Calculated properties

We ran DFT-PBEsol on Cu₃Co (space group Cmmm) (remark: doubtful) and found that its magnetocrystalline anisotropy (positive for an easy axis) is 0.062 meV/atom and its magnetocrystalline anisotropy per volume (positive for an easy axis) is 0.895 MJ/m³.